First-principles data

[r²SCAN] Sc2Zr4Ti in R3m: average Sc Bader charge = 0.97 e, average Zr Bader charge = -0.50 e, average Ti Bader charge = 0.23 e
[r2SCAN+rVV10] C11H15BF2 in P-1: average C Bader charge = -0.09 e, average H Bader charge = 0.03 e, average B Bader charge = 2.33 e, average F Bader charge = -0.86 e
[r²SCAN] BaFeGa3 in Pm-3m: average Ba Bader charge = 1.07 e, average Fe Bader charge = -0.33 e, average Ga Bader charge = -0.24 e
[r²SCAN] Th2CoAu in P21/m: average Th Bader charge = 1.43 e, average Co Bader charge = -1.45 e, average Au Bader charge = -1.40 e
[r²SCAN] Hf2Ni2InSb in Pm: average Hf Bader charge = 1.58 e, average Ni Bader charge = -1.15 e, average In Bader charge = -0.30 e, average Sb Bader charge = -0.56 e
[r²SCAN] gallium(III) sulfide (Ga2S3) in Imm2: average Ga Bader charge = 1.32 e, average S Bader charge = -0.88 e
[r²SCAN] HfCuAs2 in P4/nmm: average Hf Bader charge = 1.73 e, average Cu Bader charge = 0.12 e, average As Bader charge = -0.93 e
[r2SCAN+rVV10] C6H4BrHgNO2 in C2/c: average N Bader charge = -1.31 e, average H Bader charge = 0.13 e, average Hg Bader charge = 0.91 e, average C Bader charge = 0.46 e, average O Bader charge = -1.21 e, average Br Bader charge = -0.42 e